Simulation summary

rhombohedral barium tantalum oxide (Ba3Ta2O8) (#166), n-type carriers by r2SCAN+SOC -> Seebeck coefficient S at T = 900 K and doping concentration 1e+18 cm⁻³ -538 μV/K, Seebeck coefficient S at T = 900 K and doping concentration 1e+19 cm⁻³ -341 μV/K, Seebeck coefficient S at T = 900 K and doping concentration 1e+20 cm⁻³ -160 μV/K, Seebeck coefficient S at T = 900 K and doping concentration 1e+21 cm⁻³ -79 μV/K